DFT (r2SCAN) gives Pa3SnN4 (P4/mmm) a magnetic moment of 0.00 μB per formula unit.
DFT (r2SCAN) gives Ba2GdPaO6 (P21/c) (remark: the magnetic order is undecided) a magnetic moment of 0.00 μB per formula unit.